Calculated properties

## CoIr2Ni3GeSi5 [Pmm2, no. 25]
r²SCAN results
remark: another spin order may be lower
total spin moment: 0.63 μB/formula unit

## Ti6Nb3FeCo2 [Cmmm, no. 65]
r²SCAN results
remark: another spin order may be lower
total magnetic moment: 1.54 μB per formula unit

## Ti2NbRe [Fm-3m, no. 225]
r²SCAN results
net moment: 0.00 μB/formula unit

## MnFeSe2 [P-4m2, no. 115]
HSE06+D3(BJ) results
remark: other calculations of this phase find no net moment
net moment: 7.00 μB/formula unit

## PbSnGeTe3 [Cm, no. 8]
r²SCAN+rVV10 results
magnetic moment per formula unit: 0.00 μB

## V9C2N4 [P-3c1]
r²SCAN results
total spin moment: 0.00 μB per formula unit

## Ba2BiInO6 [Fm-3m, no. 225]
rev-vdW-DF2 results
net moment: 0.00 μB per formula unit

## PbIBr [P21/m]
rev-vdW-DF2 results
magnetic moment per formula unit: 0.00 μB

## AuBSe2 [Ibam]
r²SCAN+rVV10 results
total magnetic moment: 0.00 μB per formula unit

## V3MoO6 [Ia-3, no. 206]
r²SCAN+U results
remark: the magnetic order is undecided
total magnetic moment per formula unit: 1.5 μB

## Hf8Zr7TaO32 [P1, no. 1]
r²SCAN results
remark: the magnetic order is undecided
magnetic moment per formula unit: 1.00 μB

## RhMoO5 [Pmma, no. 51]
AM05 results
magnetic moment: 0.37 μB/formula unit